compound, symmetry, functional, result
HgBr2, Pnma, r2SCAN+D4, volume of the conventional unit cell 388.2 Å³; number of atoms in the cell 12
Zr3SSe5, Cm, rev-vdW-DF2, cell volume (Z = 2) 445.4 Å³; volume per atom 24.75 Å³
hafnium titanium gold antimonide Hf2Ti4AuSb, Pm, PET-OMat-S (machine-learned potential), cell volume V 148.5 Å³; number of formula units Z 1
AuAgCaSiTe3Se, P1, DFT-PBEsol, cell volume V (Z = 1) 223.6 Å³; volume per atom 27.95 Å³
lanthanum manganese iron silicide LaMnFeSi2, I-4m2, DFT-r2SCAN, conventional cell volume 179.4 Å³; number of formula units Z 2
Ga2PSe, P42/m, r2SCAN+rVV10, unit-cell volume (Z = 4) 382.1 Å³
cesium copper selenide CsCuSe, Cmcm, DFT-PBEsol, cell volume V (Z = 4) 477.4 Å³
NaKSb2S4, C2, DFT-r2SCAN, volume of the unit cell (16 atoms) 436.2 Å³